At the PET-MAD-S 1.6 (machine-learned potential) level, trigonal ordered Ga0.5Al0.5Sb (space group P3m1) shows a conventional cell volume of 350.8 Å³ and a number of atoms in the cell of 12.
According to DFT-PBEsol, monoclinic VNbO5 (space group Cc) has a conventional cell volume (28 atoms) of 312.5 Å³ and a volume per atom of 11.16 Å³.
According to DFT-r2SCAN, monoclinic Fe2Mn2Se5 (space group Cm) has a conventional cell volume of 454.1 Å³ and a number of atoms in the cell of 18.
According to DFT-r2SCAN, Mn4Fe3ZnC2 (space group R-3m) has a conventional cell volume (hexagonal axes, 30 atoms) of 358.8 Å³ and a volume per atom of 11.96 Å³.
According to DFT-r2SCAN, monoclinic ordered In0.5Ga0.5P (space group Cm) has a conventional cell volume (24 atoms) of 549.7 Å³ and a volume per atom of 22.90 Å³.
At the MACE-MPA-0 (machine-learned potential) level, trigonal AgAu2In2 (space group P-3m1) shows a conventional cell volume of 110.3 Å³ and a number of atoms in the cell of 5.
According to DFT-HSE06, hexagonal Ag2Nb (space group P6/mmm) has a conventional cell volume (Z = 1) of 51.42 Å³.
According to DFT-PBEsol, orthorhombic ordered Ta0.5Nb0.5P (space group Imm2) has a conventional cell volume of 124.0 Å³ and a number of atoms in the cell of 8.
At the PET-OMat-S (machine-learned potential) level, monoclinic ZrInAgTe3 (space group P2_1/m) shows a conventional cell volume (12 atoms) of 364.9 Å³ and a volume per atom of 30.41 Å³.
At the DFT-r2SCAN level, tetragonal Au2Mg2Ca (space group I4/mmm) shows a conventional cell volume (Z = 2) of 222.4 Å³ and a volume per atom of 22.24 Å³.
According to PET-OMat-S (machine-learned potential), tetragonal Zn2MnLa (space group P4/mmm) has a conventional cell volume (4 atoms) of 79.11 Å³ and a volume per atom of 19.78 Å³.
According to DFT-r2SCAN, tetragonal TaGaO4 (space group I4_1md) has a conventional cell volume (24 atoms) of 260.4 Å³.
According to DFT-HSE06, orthorhombic W3Ti2Ta (space group Amm2) has a conventional cell volume of 195.9 Å³ and a number of formula units Z of 2.
At the DFT-PBEsol level, orthorhombic Pt5Pd4Fe2Mn (space group Pmm2) shows a conventional cell volume of 171.0 Å³ and a number of atoms in the cell of 12.
According to PBEsol, at 300 K with vibrations, on the crystal relaxed again in that, CeB6 (space group Pm-3m) has a conventional cell volume (Z = 1) of 69.30 Å³.
At the DFT-r2SCAN level, orthorhombic ordered Hf0.25Ti0.75Si (space group Pmmm) shows a conventional cell volume of 121.3 Å³ and a number of atoms in the cell of 8.
According to r²SCAN+rVV10, triclinic N4H18Te2O10F6S2 (space group P1) has a conventional cell volume (42 atoms) of 408.2 Å³.
According to r²SCAN+U, monoclinic VTiZrO6 (space group P2_1/c) has a conventional cell volume (36 atoms) of 374.0 Å³ and a volume per atom of 10.39 Å³.
At the r²SCAN+rVV10 level, ScPtSn (space group P-62c) shows a conventional cell volume (18 atoms) of 346.3 Å³.
At the DFT-r2SCAN level, BaNi2As4 (space group I4/mmm) shows a conventional cell volume (Z = 2) of 295.0 Å³.
At the BEEF-vdW level, double perovskite NbLa2LiO6 shows a conventional cell volume of 264.8 Å³ and a number of atoms in the cell of 20.
According to DFT-HSE06, Rb3AuC4N4 (space group R3c) has a conventional cell volume (hexagonal axes, Z = 6) of 1689 Å³ and a volume per atom of 23.46 Å³.
At the optB88-vdW level, tetragonal Al2Ru4TaTi (space group P4/mmm) shows a conventional cell volume (Z = 1) of 115.2 Å³.
At the MACE-MPA-0 (machine-learned potential) level, hexagonal CrBe2 (space group P6_3/mmc) shows a conventional cell volume (Z = 4) of 105.1 Å³.
At the DFT-r2SCAN level, Ta48ReSi15 (space group P1) shows a conventional cell volume of 1080 Å³, a number of formula units Z of 1 and a volume per atom of 16.87 Å³.
According to DFT-r2SCAN, Tl2BaO4 (space group Fd-3m) has a conventional cell volume of 985.6 Å³ and a number of atoms in the cell of 56.
According to r²SCAN+rVV10, hexagonal Ba3As2P (space group P-62m) has a conventional cell volume (12 atoms) of 416.9 Å³.
At the BEEF-vdW level, rhombohedral Zn2Cd3S4Se (space group R3m) shows a conventional cell volume (hexagonal axes) of 743.7 Å³, a number of formula units Z of 3 and a volume per atom of 24.79 Å³.
According to MACE-MPA-0 (machine-learned potential), orthorhombic GaPu (space group Cmmm) has a conventional cell volume of 86.38 Å³ and a number of formula units Z of 2.
At the DFT-r2SCAN level, cubic PtTlF3 (space group Pm-3m) shows a conventional cell volume of 81.53 Å³ and a number of atoms in the cell of 5.
At the DFT-PBEsol level, tetragonal Co4Nb2Ta2SiGe3 (space group I-42m) shows a conventional cell volume of 356.2 Å³, a number of atoms in the cell of 24 and a volume per atom of 14.84 Å³.
At the DFT-r2SCAN level, orthorhombic ZrSe2 (space group Pca2_1) shows a conventional cell volume of 280.4 Å³ and a number of atoms in the cell of 12.